When Ca2WO5 (Pnma) is calculated with r2SCAN, the energy above the ground-state hull is 68 meV/atom, the cohesive energy Ec is 6.22 eV atom⁻¹, the crystal density is 5.64 g/cm3 and the DFT+SOC formation energy is -2.921 eV atom⁻¹.